DFT results

With DFT-r2SCAN, we obtain for Li2ZrSiO5 (space group P4/nmm) a unit cell volume (Z = 2) of 196.7 Å³ and a volume per atom of 10.93 Å³.
Calculations on Pt4Ge5 (space group Pmn21) with DFT-r2SCAN yield a volume of the conventional unit cell of 314.5 Å³, a number of formula units Z of 2 and a volume per atom of 17.47 Å³.
With rev-vdW-DF2, we obtain for Mg2Zn3S4Se (space group R3m) a conventional cell volume (hexagonal axes) of 660.2 Å³ and a number of atoms in the cell of 30.
Calculations on Mg5AgIn (space group P4/mmm) with DFT-PBEsol yield a cell volume V (7 atoms) of 152.4 Å³.
With DFT-r2SCAN, we obtain for NaBiCl4 (space group P2/c) a volume of the unit cell (12 atoms) of 342.2 Å³ and a volume per atom of 28.52 Å³.
Calculations on CeSb3S6 (space group P21/m) with r2SCAN+rVV10 yield a conventional cell volume of 504.6 Å³ and a number of atoms in the cell of 20.
With DFT-PBEsol, we obtain for In5S7 (space group C2/m) a cell volume of 529.8 Å³ and a number of formula units Z of 2.
Calculations on SrMgZn2H7F (space group Amm2) with DFT-r2SCAN yield a unit cell volume of 265.9 Å³ and a number of atoms in the cell of 24.
With DFT (LDA), we obtain for RuW7 (space group Im-3m) a unit-cell volume (Z = 2) of 242.4 Å³.
With r2SCAN+rVV10, we obtain for LaNiGa2 (space group Cmcm) a unit cell volume (16 atoms) of 312.2 Å³.
With DFT-PBEsol, we obtain for Cs2HfCl4Br2 (space group I4/mmm) a conventional cell volume of 581.1 Å³, a number of atoms in the cell of 18 and a volume per atom of 32.28 Å³.
Calculations on La2SiO3S2 (space group I4/m) with DFT-r2SCAN yield a cell volume (64 atoms) of 1168 Å³.